Mg4SiGeO8 [F-43m]; rigid-ion Morse (force field); volume of the unit cell: 562.2 Å³; number of atoms in the cell: 56
CaNi$_2$Si$_3$ [C2/m, monoclinic]; r2SCAN; volume of the unit cell: 522.7 Å³; number of atoms in the cell: 36; volume per atom: 14.52 Å³
ordered In$_{0.25}$Ga$_{0.25}$Al$_{0.5}$P [P-4m2, tetragonal]; AM05; volume of the unit cell (8 atoms): 174.9 Å³
ordered Hf$_{0.5}$Ti$_{0.5}$O$_2$ [I-4m2, tetragonal]; SevenNet-0+D3(BJ) (machine-learned potential); volume of the unit cell (12 atoms): 153.7 Å³
pyrite-type MgSe$_2$; SCAN; volume of the unit cell (Z = 4): 268.4 Å³
Ti$_3$NbC$_2$N$_2$ [R3m, rhombohedral]; PET-OMat-S (machine-learned potential); volume of the unit cell (hexagonal axes, Z = 3): 246.5 Å³; volume per atom: 10.27 Å³
Ca$_3$AsCl$_3$ [Pm-3m, cubic]; r2SCAN; volume of the unit cell: 189.6 Å³; number of atoms in the cell: 7
CuHg2GaS4 [I-42m]; PBEsol; volume of the unit cell: 346.3 Å³; number of atoms in the cell: 16
LiIn [R-3m, rhombohedral]; MACE-MPA-0 (machine-learned potential); volume of the unit cell (hexagonal axes, 6 atoms): 130.3 Å³; volume per atom: 21.72 Å³
Zr$_6$C$_2$N [P-31m, trigonal]; r2SCAN; volume of the unit cell (Z = 1): 153.4 Å³
LaTi$_2$CoIr [Cmcm, orthorhombic]; HSE06; volume of the unit cell: 372.0 Å³; number of formula units Z: 4
SrMgSCl$_2$ [P2/m, monoclinic]; r2SCAN+rVV10; volume of the unit cell: 244.6 Å³; number of formula units Z: 2; volume per atom: 24.46 Å³
Ag2GaAlO4 [Pmma]; PET-OMAD-S (machine-learned potential); volume of the unit cell: 183.2 Å³; number of formula units Z: 2
Cu$_2$TeS [Cmc2$_1$, orthorhombic]; PBEsol; volume of the unit cell: 315.0 Å³; number of formula units Z: 4
Ca4Ni3In16 [Pmm2]; r2SCAN; volume of the unit cell: 535.2 Å³; number of formula units Z: 1
ZrCu$_8$In$_3$ [R3m, rhombohedral]; r2SCAN; volume of the unit cell (hexagonal axes, 36 atoms): 526.0 Å³
Cu2C4N2H4SI2 [P-1]; r2SCAN+rVV10; volume of the unit cell (Z = 2): 446.4 Å³
In4GeSb2Te [I-42m]; CAM-B3LYP; volume of the unit cell (16 atoms): 540.5 Å³
Au$_3$Al [Imm2, orthorhombic]; SOGGA; volume of the unit cell: 130.1 Å³; number of atoms in the cell: 8
Mg$_2$RhGeSi [C2/m, monoclinic]; r2SCAN; volume of the unit cell (Z = 4): 341.0 Å³
Sr2HfPbO6 [P4/mmm]; PBEsol; volume of the unit cell (10 atoms): 143.8 Å³
ZnRh$_4$O$_8$ [Imm2, orthorhombic]; HSE06; volume of the unit cell (26 atoms): 305.5 Å³; volume per atom: 11.75 Å³
tetragonal nickel rhodite; r2SCAN; volume of the unit cell: 306.6 Å³; number of atoms in the cell: 28
Ca$_2$Pd$_2$O$_5$ [Pm, monoclinic]; r2SCAN; volume of the unit cell (Z = 8): 896.4 Å³; volume per atom: 12.45 Å³